{"formula": "C20H24N8O6S6", "sg": "P-1", "xc": "r²SCAN+rVV10", "cell volume (Z = 1) [Å³]": 661.1}
{"formula": "CsBiS2", "sg": "R3m, #160", "xc": "DFT (r2SCAN)", "unit cell volume (hexagonal axes, Z = 3) [Å³]": 369.5, "volume per atom [Å³]": 30.79}
{"formula": "KNa3Ga4Te8", "sg": "P21, #4", "xc": "DFT (r2SCAN)", "cell volume V [Å³]": 1068, "number of formula units Z": 2, "volume per atom [Å³]": 33.38}
{"formula": "Cs2ZrCl6", "sg": "Fm-3m", "xc": "revTPSS", "conventional cell volume [Å³]": 1208, "number of atoms in the cell": 36}
{"formula": "MnZrO3", "sg": "R3c, #161", "xc": "r²SCAN+U", "unit cell volume (hexagonal axes, 30 atoms) [Å³]": 366.6}
{"formula": "La3Ni2Ge2P", "sg": "R-3m", "xc": "DFT (r2SCAN)", "volume of the unit cell (hexagonal axes, Z = 3) [Å³]": 548.6}
{"formula": "In2NAs", "sg": "R3m, #160", "xc": "DFT (LDA)", "volume of the conventional unit cell (hexagonal axes) [Å³]": 253.0, "number of formula units Z": 3}
{"formula": "In2Ga4P3As3", "sg": "P1, #1", "xc": "DFT (r2SCAN)", "cell volume V (Z = 1) [Å³]": 278.9}
{"formula": "BaGd3YSi3O13", "sg": "P63, #173", "xc": "DFT (r2SCAN)", "unit-cell volume [Å³]": 551.0, "number of formula units Z": 2}
{"formula": "Pt3Cu4", "sg": "R3m", "xc": "DFT (r2SCAN)", "unit-cell volume (hexagonal axes, Z = 3) [Å³]": 281.7}
{"formula": "germane", "sg": "I-43m, #217", "xc": "MACE-MPA-0+D3(BJ) (machine-learned potential)", "volume of the unit cell [Å³]": 153.2, "number of atoms in the cell": 10}
{"formula": "B2NP", "sg": "C2/m, #12", "xc": "rVV10", "cell volume (16 atoms) [Å³]": 203.6}
{"formula": "TaV5W4", "sg": "P4/mmm, #123", "xc": "PET-MAD-S 1.6 (machine-learned potential)", "unit cell volume [Å³]": 148.6, "number of formula units Z": 1}
{"formula": "Mg2Zn3Se5", "sg": "I-4m2, #119", "xc": "WC", "unit cell volume [Å³]": 478.8, "number of formula units Z": 2}
{"formula": "TiSbCO5", "sg": "C2/m, #12", "xc": "r²SCAN+U+rVV10", "unit-cell volume (32 atoms) [Å³]": 506.6}
{"formula": "Sr2Mg3S5", "sg": "Cmcm", "xc": "DFT (r2SCAN)", "conventional cell volume (Z = 4) [Å³]": 907.6, "volume per atom [Å³]": 22.69}